Calculated properties

r2SCAN meta-GGA run on cubic MgNiRhAl (F-43m) finished: Ni-3d N(EF) per eV per Ni atom = 0.64, Rh-4d N(EF) per eV per Rh atom = 0.47, Al-3p N(EF) per eV per Al atom = 0.38
r2SCAN meta-GGA run on SrMgZn2 (Pnma) finished: Zn–Zn nearest-neighbor distance = 2.55 Å, minimum Mg–Zn interatomic distance = 2.81 Å, minimum Sr–Zn interatomic distance = 3.28 Å
r2SCANh run on monoclinic Na₂BiTi₂NbO₃F₁₂ (Cc) finished: net magnetization = 0.00 Bohr magnetons per atom
r2SCAN meta-GGA run on trigonal NbNi₈Pt₃ (P3m1) finished: theoretical Eg^SOC = 0.00 eV